Crystal & Symmetry & Theory & Abbe number Vd & Polarization anisotropy of the absorption onset [eV] & ion-clamped dielectric constant within the independent-particle approximation (IPA) & Theoretical maximum solar cell efficiency for a film 500 nm thick [%] & Linear absorption coefficient at a wavelength of 589 nm [per μm] \\
\hline
rhombohedral Pb2HfTiO6 & R3 & r2SCAN with independent particles and HSE06's gap & 21.7 & 0.09 & 3.97 & 0.0 & 0.00 \\